{"formula": "K3AuO", "sg": "Pm-3m", "xc": "DFT-PBEsol", "lowest optical phonon frequency at Γ (imaginary shown as negative) [cm^-1]": 45.58}